First-principles data

compound & method & n-type barrier height [eV] \\
\hline
Ag(111) on BaO-ended BaZrO3(001) (cubic perovskite structure) & r2SCAN+rVV10 with HSE06 band edges & 2.53 \\